DFT results

r²SCAN predicts that HfTaGaB3 [Cmcm] has a conventional cell volume (24 atoms) of 269.0 Å³.